- Y4IrSeS2 (P2/m): DFT-r2SCAN ε2^inter(0.5 eV) 47, ε2^inter(0.75 eV) 19, ε2^inter(1 eV) 7.8, ε2^inter(1.25 eV) 5.4, ε2^inter(1.5 eV) 3.9, ε2^inter(2 eV) 3.0
- Ni5GaP (P4/mmm): DFT-r2SCAN C_abs/V of a small sphere in water (400–700 nm) 18 μm²/μm³, C_abs/V of a small sphere in water (700–1350 nm) 3.0 μm²/μm³
- cubic Ba₆Y₆RhPd₂₄Zn₈ (Pm3̄m, No. 221): DFT-r2SCAN net spin moment 0.00 μB/atom
- orthorhombic Mg₂AsN₃ (Cmc2₁, No. 36): rev-vdW-DF2 V/N 12.2 A^3/atom
- trigonal BaPbTeO₆ (P312, No. 149): r2SCAN shifted to the HSE06 gap n(0) 1.89, high-frequency dielectric constant 3.56, index of refraction at 589 nm 1.93, long-wavelength Δn 0.074, birefringence (λ = 589 nm) 0.084, νd 25
- P-3m1 TiTe2(0001) on I-42d CuInS2(101): r2SCAN+rVV10 (remark: this method failed a lab check: work of separation) work of separation per unit area 0.249 J/m^2
- monoclinic sodium uranium chloride (NaUCl₄) (C2/m, No. 12): r2SCAN+rVV10 in-plane effective mass of holes 6.8 m₀, hole density-of-states effective mass 11 m₀, valence-band effective DOS at 300 K 8.8e+20 per cm³, E(VB) − E(VB−1) in the spin channel of the valence-band maximum 0.00 eV
- cubic sodium yttrium nickel hydride (NaYNiH₆) (F4̄3m, No. 216): DFT-r2SCAN principal component of the electric field gradient at the nickel site 1.25 ×10²¹ V/m², EFG asymmetry (Ni) 0.00, Ni quadrupolar coupling constant CQ (absolute value) 4.90 MHz, highest NQR transition frequency for Ni 2.45 MHz, principal component of the electric field gradient at the hydrogen site 0.43 ×10²¹ V/m², EFG asymmetry (H) 0.73
- wurtzite ZnSe, negative charge carriers (e⁻): HSE06+SOC thermopower at 300 K for a doping level of 1e+18 cm⁻³ -242 uV/K, thermopower at 300 K for a doping level of 1e+19 cm⁻³ -86 uV/K, thermopower at 300 K for a doping level of 1e+20 cm⁻³ -22 uV/K
- rhombohedral cesium copper fluoride (CsCuF₆) (R3̄m, No. 166): DFT-r2SCAN electron effective mass m* 4.40 m₀
- triclinic yttrium cobalt oxide (Y₅Co₂O₁₂) (P1, No. 1), (010)-oriented surface, outermost layer 2 Y, subsurface 4 O: r2SCAN+U displacement of surface yttrium atoms away from the middle of the slab -0.26 Å
- tetragonal Ba₃SrBr₄I₄ (I4mm, No. 107): optB86b-vdW (remark: doubtful: it includes the strain energy of another functional's geometry) ΔEf -2.37 eV per atom